{"compound": "Ba2CaMgZn2Se6", "space_group": "C2/m", "method": "r2SCAN", "lowest zone-centre optic mode frequency (negative when imaginary) [1/cm]": 48.03, "ε∞ (isotropic average)": 5.529, "orientationally averaged refractive index in the long-wavelength limit": 2.352}
{"compound": "tetragonal MoGe2", "system": "-3.6% strain applied along the [100] axis", "method": "PET-MAD-S 1.6 (machine-learned potential)", "lowest zone-centre optic mode frequency (negative when imaginary) [1/cm]": 187.3}
{"compound": "ordered Mo0.75W0.25O3", "space_group": "Cm", "system": "biaxial ε∥ = +2.4%, (001) plane", "method": "PBEsol", "lowest zone-centre optic mode frequency (negative when imaginary) [1/cm]": 50.98, "ε∞ (isotropic average)": 5.696, "orientationally averaged refractive index in the long-wavelength limit": 2.387}
{"compound": "Ra2ZnF6", "space_group": "P-3m1", "method": "PET-MAD-S 1.6 (machine-learned potential)", "lowest zone-centre optic mode frequency (negative when imaginary) [1/cm]": 84.70}
{"compound": "LiNb3O8", "space_group": "Cm", "system": "8 GPa", "method": "r2SCAN", "lowest zone-centre optic mode frequency (negative when imaginary) [1/cm]": 77.26, "ε∞ (isotropic average)": 4.550, "orientationally averaged refractive index in the long-wavelength limit": 2.133}
{"compound": "HfZr2C3", "space_group": "P3m1", "system": "biaxial ε∥ = -1.6%, (0001) plane", "method": "r2SCAN", "lowest zone-centre optic mode frequency (negative when imaginary) [1/cm]": 66.51}
{"compound": "ordered CdS0.4Se0.6", "space_group": "R3m", "system": "biaxial ε∥ = +1%, (0001) plane", "method": "PBEsol", "lowest zone-centre optic mode frequency (negative when imaginary) [1/cm]": 25.29}
{"compound": "Y3Ag2In", "space_group": "P4/mmm", "method": "PBEsol", "lowest zone-centre optic mode frequency (negative when imaginary) [1/cm]": 65.74, "300 K lattice-scattering resistivity in the basal plane [μΩ-cm]": 43.12, "phonon-limited resistivity along the c axis at 300 K [μΩ-cm]": 47.20, "electron-phonon coupling strength λ": 0.359, "average distance an electron travels between collisions at 300 K [nm]": 4.289}